Simulation summary

formula	symmetry	theory	remark	result
Ba3Y4O9	R3, no. 146	DFT (PBE)	-	unit-cell volume (hexagonal axes) 830.4 Å³; number of formula units Z 3
Pb2SSe	P4/mmm	DFT-LDA	-	unit-cell volume 103.3 Å³; number of formula units Z 1
YAuOS	Cmme	HSE06 hybrid DFT	-	unit-cell volume 282.3 Å³; number of formula units Z 4
TiPtNi2Al4	R3m, no. 160	DFT (PBEsol)	-	unit-cell volume (hexagonal axes) 325.0 Å³; number of formula units Z 3; volume per atom 13.54 Å³
Hf2ZrSe4Te2	P3m1	r2SCAN+D3(BJ)	-	unit-cell volume (Z = 1) 242.1 Å³
ReOs2	Cmcm, no. 63	r2SCAN meta-GGA	-	unit-cell volume (Z = 4) 170.5 Å³
Cd2GeSiAs4	I-4, no. 82	HSE06 hybrid DFT	-	unit-cell volume 394.5 Å³; number of formula units Z 2; volume per atom 24.66 Å³
ZrTiFe4	F-43m	r2SCAN meta-GGA	-	unit-cell volume (24 atoms) 338.6 Å³; volume per atom 14.11 Å³
Li4SnSiS6	Cm, no. 8	DFT (PBEsol)	-	unit-cell volume (24 atoms) 493.8 Å³
VMnIrPt	Pmmm	r2SCAN-L	doubtful	unit-cell volume 56.13 Å³; number of atoms in the cell 4
CaC2-type LuC2	I4/mmm, no. 139	PET-OMAD-S (machine-learned potential)	-	unit-cell volume (Z = 2) 73.22 Å³; volume per atom 12.20 Å³
YF3	Pm-3m, no. 221	r2SCAN+rVV10	-	unit-cell volume (Z = 1) 81.96 Å³